Computed values

compound & theory & E − E$_{start}$ [eV] \\
\hline
Si: silicon with 1 F and 1 Sn added, and 3 Si removed, in charge state −1, structure 971933 & PBEsol & -1.41 \\